Y-Pd-Bi compound YPd2Bi [Fm-3m, no. 225]; r²SCAN + SOC (remark: The undoped crystal's own electrons and holes change the coefficient by 10 μV/K or more up to 10²¹ per cm³ at 300 K, up to 10²¹ at 600 K and up to 10²¹ at 900 K, and the second set's often at heavier doping and lower temperature too. Those values hang on the overlap, and on giving electrons and holes the same relaxation time. HSE06 gives these bands no gap); S_undoped(300 K) 4 uV/K; S_undoped(600 K) 4 uV/K; S_undoped(900 K) 2 uV/K
barium bismuth oxide (BaBi2O6) [Fddd, no. 70]; r²SCAN + SOC; S_undoped(900 K) -835 uV/K
BaCuSi2P3 [P21/m, no. 11]; r²SCAN + SOC (remark: The undoped crystal's own electrons and holes change the coefficient by 10 μV/K or more up to 10¹⁸ per cm³ at 900 K, and the second set's often at heavier doping and lower temperature too. Those values hang on the gap, and on giving electrons and holes the same relaxation time. r2SCAN usually makes a gap too narrow. HSE06 gives these bands a gap of 1.13 eV); Seebeck coefficient along the most conductive principal axis at 600 K without doping -188 uV/K; Seebeck coefficient along the most conductive principal axis at 900 K without doping -144 uV/K; Seebeck coefficient S of the undoped material at 600 K along the axis of second-highest conductivity -106 uV/K; Seebeck coefficient S of the undoped material at 900 K along the axis of second-highest conductivity -79 uV/K; 600 K undoped thermopower along the axis of third-highest σ -157 uV/K; 900 K undoped thermopower along the axis of third-highest σ -134 uV/K
BaAs3 [C2/m]; r²SCAN + SOC (remark: The undoped crystal's own electrons and holes change the coefficient by 10 μV/K or more up to 10²⁰ per cm³ at 300 K, up to 10²⁰ at 600 K and up to 10²⁰ at 900 K, and the second set's often at heavier doping and lower temperature too. Those values, of which some even have their sign reversed, hang on the overlap, and on giving electrons and holes the same relaxation time. r2SCAN can close a real gap); Seebeck coefficient along the most conductive principal axis at room temperature without doping 12 uV/K; Seebeck coefficient along the most conductive principal axis at 600 K without doping 7 uV/K; Seebeck coefficient along the most conductive principal axis at 900 K without doping -7 uV/K; Seebeck coefficient S of the undoped material at room temperature along the axis of second-highest conductivity 16 uV/K; Seebeck coefficient S of the undoped material at 600 K along the axis of second-highest conductivity 23 uV/K; Seebeck coefficient S of the undoped material at 900 K along the axis of second-highest conductivity 30 uV/K
scandium rhodium silicide (ScRhSi2) [Pnma, no. 62]; r²SCAN + SOC (remark: The undoped crystal's own electrons and holes change the coefficient by 10 μV/K or more up to 10²¹ per cm³ at 300 K, up to 10²¹ at 600 K and up to 10²¹ at 900 K, and the second set's often at heavier doping and lower temperature too. Those values hang on the overlap, and on giving electrons and holes the same relaxation time. HSE06 gives these bands no gap); thermoelectric power of the undoped crystal parallel to the a axis at room temperature -5 uV/K; thermoelectric power of the undoped crystal parallel to the a axis at 600 K -3 uV/K; thermoelectric power of the undoped crystal parallel to the a axis at 900 K 1 uV/K; Seebeck tensor component S_bb at room temperature without doping 5 uV/K; Seebeck tensor component S_bb at 600 K without doping 11 uV/K; Seebeck tensor component S_bb at 900 K without doping 14 uV/K
LaCuMgSe3 [P21/m]; r²SCAN + SOC (remark: The undoped crystal's own electrons and holes change the coefficient by 10 μV/K or more up to 10¹⁸ per cm³ at 900 K, and the second set's often at heavier doping and lower temperature too. Those values hang on the gap, and on giving electrons and holes the same relaxation time. r2SCAN usually makes a gap too narrow. HSE06 gives these bands a gap of 1.49 eV); S_undoped(600 K) -374 uV/K; S_undoped(900 K) -286 uV/K
Cu2HgSiSe3S [Cm, no. 8]; r²SCAN + SOC (remark: The undoped crystal's own electrons and holes change the coefficient by 10 μV/K or more up to 10¹⁹ per cm³ at 600 K and up to 10²⁰ at 900 K, and the second set's often at heavier doping and lower temperature too. Those values, of which some even have their sign reversed, hang on the gap, and on giving electrons and holes the same relaxation time. r2SCAN usually makes a gap too narrow. HSE06 gives these bands a gap of 1.05 eV); Seebeck coefficient along the most conductive principal axis at room temperature without doping -297 uV/K; Seebeck coefficient along the most conductive principal axis at 600 K without doping -220 uV/K; Seebeck coefficient along the most conductive principal axis at 900 K without doping -168 uV/K; Seebeck coefficient S of the undoped material at room temperature along the axis of second-highest conductivity -465 uV/K; Seebeck coefficient S of the undoped material at 600 K along the axis of second-highest conductivity -158 uV/K; Seebeck coefficient S of the undoped material at 900 K along the axis of second-highest conductivity -136 uV/K
zinc palladium oxide (Zn2PdO4) [Imma, no. 74]; HSE06 + SOC; thermoelectric power of the undoped crystal parallel to the a axis at 900 K -101 uV/K; Seebeck tensor component S_bb at 900 K without doping -786 uV/K; intrinsic S_cc(900 K) -651 uV/K
bismuth molybdenum oxide (Bi2MoO6) [Cmce, no. 64]; r²SCAN + SOC (remark: The undoped crystal's own electrons and holes change the coefficient by 10 μV/K or more up to 10¹⁹ per cm³ at 600 K and up to 10²⁰ at 900 K, and the second set's often at heavier doping and lower temperature too. Those values, of which some even have their sign reversed, hang on the gap, and on giving electrons and holes the same relaxation time. r2SCAN usually makes a gap too narrow); thermoelectric power of the undoped crystal parallel to the a axis at room temperature -695 uV/K; thermoelectric power of the undoped crystal parallel to the a axis at 600 K -351 uV/K; thermoelectric power of the undoped crystal parallel to the a axis at 900 K -235 uV/K; Seebeck tensor component S_bb at room temperature without doping 935 uV/K; Seebeck tensor component S_bb at 600 K without doping 634 uV/K; Seebeck tensor component S_bb at 900 K without doping 517 uV/K
strontium zirconium selenide [Pnma, no. 62]; HSE06 + SOC; thermoelectric power of the undoped crystal parallel to the a axis at 600 K 332 uV/K; thermoelectric power of the undoped crystal parallel to the a axis at 900 K 234 uV/K; Seebeck tensor component S_bb at 600 K without doping -158 uV/K; Seebeck tensor component S_bb at 900 K without doping -141 uV/K
SrSnTe2 [P4/mmm]; HSE06 + SOC; S_undoped(300 K) 121 uV/K; S_undoped(600 K) 78 uV/K; S_undoped(900 K) 51 uV/K
Ba5Cd2Sb4O2 [C2/m, no. 12]; r²SCAN + SOC (remark: The undoped crystal's own electrons and holes change the coefficient by 10 μV/K or more up to 10¹⁸ per cm³ at 300 K, up to 10²⁰ at 600 K and up to 10²⁰ at 900 K, and the second set's often at heavier doping and lower temperature too. Those values, of which some even have their sign reversed, hang on the gap, and on giving electrons and holes the same relaxation time. r2SCAN usually makes a gap too narrow. HSE06 gives these bands a gap of 0.37 eV); Seebeck coefficient along the most conductive principal axis at room temperature without doping -13 uV/K; Seebeck coefficient along the most conductive principal axis at 600 K without doping -79 uV/K; Seebeck coefficient along the most conductive principal axis at 900 K without doping -93 uV/K; Seebeck coefficient S of the undoped material at room temperature along the axis of second-highest conductivity 118 uV/K; Seebeck coefficient S of the undoped material at 600 K along the axis of second-highest conductivity -245 uV/K; Seebeck coefficient S of the undoped material at 900 K along the axis of second-highest conductivity -202 uV/K